| crystal | symmetry | system | theory | remark | result |
|---|---|---|---|---|---|
| C27H29NO6S | No. 1 | - | r2SCAN+rVV10 | - | elastic stiffness constant C45 1.1 GPa; elastic stiffness constant C46 1.2 GPa; elastic stiffness constant C56 0.3 GPa |
| SmAg2In | Fm-3m | - | r2SCAN meta-GGA | - | D(E_F) 0.32 per eV per atom |
| Tl2AlPu3O12 | No. 12 | - | r2SCAN+U | - | mean Tl Bader volume 31.1 Å³; mean Al Bader volume 3.3 Å³; mean Pu Bader volume 13.9 Å³; mean O Bader volume 14.0 Å³ |
| Ca2MgBiSb | No. 36 | - | r2SCAN + SOC | The undoped crystal's own electrons and holes change the coefficient by 10 μV/K or more up to 10¹⁹ per cm³ at 600 K and up to 10¹⁹ at 900 K, and the second set's often at heavier doping and lower temperature too. Those values hang on the gap, and on giving electrons and holes the same relaxation time. r2SCAN usually makes a gap too narrow. HSE06 gives these bands a gap of 0.35 eV | S (undoped, 300 K) 64 μV/K; S (undoped, 600 K) 1 μV/K; S (undoped, 900 K) -16 μV/K |
| PbInO(AsO4) | No. 15 | - | r2SCAN meta-GGA | - | convex hull distance ΔE_hull 2 meV atom⁻¹; cohesion energy 4.36 eV per atom; density 6.88 g/cm3; E_form (SOC) -1.527 eV per atom |
| BaPTe3 | No. 14 | - | HSE06 hybrid DFT | - | computed direct band gap 1.97 eV |
| Bi3GaS6 | No. 36 | S_{Ga} | HSE06 hybrid DFT | - | (3+/1+) defect level above the top of the valence band 1.09 eV; (3+/1+) defect level below the bottom of the conduction band 1.05 eV; (1+/1-) defect level above the top of the valence band 1.09 eV; (1+/1-) defect level below the bottom of the conduction band 1.05 eV |
| SnPTe3 | P-1 | - | WC | - | mean density of states in a window of roughly ±0.4 eV centred on E_F 0.393 states/eV per atom |